DFT results

Crystal  Space group  Theory  Formation energy [eV/atom]
Ti8CoAg3  P4/mmm  DFT-r2SCAN  -0.1